First-principles data

tetragonal Pt₆MnW (P4/mmm, No. 123) (compare: mixture) was studied in PBEsol against the same mixture relaxed again, where its energy in PBEsol above the mixture of its competing phases equals 51 meV per atom.